Computed values

## STGS (Sr3Ga3TaSi2O14) in P321
BLYP results
unit cell volume (Z = 1): 323.4 Å³

## WMnCsBr6 in F-43m
r2SCAN+rVV10 results
conventional cell volume: 1158 Å³
number of formula units Z: 4

## CsCl-type RhIn in Pm-3m
DFT (LDA) results
volume of the conventional unit cell: 31.39 Å³
number of formula units Z: 1

## TaSi2C3 in P3m1
DFT-PBEsol results
cell volume (Z = 1): 69.31 Å³

## AlSn in R-3m
SevenNet-0 (machine-learned potential) results
volume of the unit cell (hexagonal axes): 134.4 Å³
number of atoms in the cell: 6

## AuSe4S2Br2 in P-1
rev-vdW-DF2 results
volume of the conventional unit cell (9 atoms): 231.7 Å³
volume per atom: 25.74 Å³

## Be8Zn8PbGe15N32 in P-4
B3LYP results
unit cell volume: 682.2 Å³
number of atoms in the cell: 64

## La2Mg in Cmcm
PET-MAD-S 1.6 (machine-learned potential) results
remark: doubtful: it relaxed to a cell whose proportions differ from the given one's by over 8%
cell volume (12 atoms): 392.4 Å³